Computed values

Ca<sub>2</sub>Ti<sub>3</sub>Ge<sub>4</sub> (P2<sub>1</sub>/c) by PBEsol → net magnetic moment per formula unit 0.00 μB
Na<sub>6</sub>CaTi<sub>7</sub>Te<sub>14</sub> (P-3) by r²SCAN (remark: the magnetic order is undecided) → net moment per formula unit 8.00 μB
KSc3Zr2S6 (R-3m) by r²SCAN → total magnetic moment 0.00 μB per formula unit
Cs<sub>3</sub>Te<sub>2</sub>Se<sub>2</sub> (P-1) by r2SCAN+rVV10 → net moment per formula unit 0.00 μB
Os<sub>4</sub>AlGaO<sub>8</sub> (F-43m) by PBEsol (remark: another spin order may be lower) → net magnetic moment 2.60 μB/formula unit
ZrTa<sub>2</sub>Ge<sub>3</sub> (Pbcm) by r²SCAN → net moment per formula unit 0.00 μB
LuZrTaO<sub>6</sub> (Cm) by HSE06 → net moment 0.00 μB/formula unit
LaZnGa (P6<sub>3</sub>mc) by PBEsol → net magnetic moment 0.00 μB/formula unit
Mn<sub>2</sub>V<sub>2</sub>O<sub>7</sub> (C2/m) by WC → total magnetic moment 10.00 μB/formula unit
MnPS<sub>3</sub> (C2/m) by LDA → total magnetic moment per formula unit 0.00 μB
RbNa2AuO2 (Pnnm) by r²SCAN → net magnetic moment per formula unit 0.00 μB
HfVO<sub>4</sub> (I4<sub>1</sub>md) by LDA → total magnetic moment 1.00 μB per formula unit
CsAu2In2 (I4/mmm) by r²SCAN → net magnetic moment 0.00 μB per formula unit
Zr<sub>2</sub>Ni<sub>3</sub>Si<sub>4</sub> (Cmce) by r²SCAN → magnetic moment per formula unit 0.00 μB
RePdP2 (C2/m) by r2SCAN+rVV10 → total magnetic moment 0.00 μB/formula unit
quaternary Heusler MnRhCoSn by PBEsol+SOC → net magnetic moment 5.02 μB/formula unit